Simulation summary

Gd2InGe2 (P4/mbm); DFT-r2SCAN; wavelength of the dip in R(λ) 650 nm; reflectance at the dip minimum 49 %
BaMgAg2Zn (Imm2); DFT-r2SCAN; wavelength of the dip in R(λ) 430 nm; reflectance at the dip minimum 58 %
HfGa2 (Imma); DFT-r2SCAN; wavelength of the dip in R(λ) 530 nm; reflectance at the dip minimum 52 %
ScZn4Ga2 (Cmmm); DFT-r2SCAN; wavelength of the dip in R(λ) 650 nm; reflectance at the dip minimum 59 %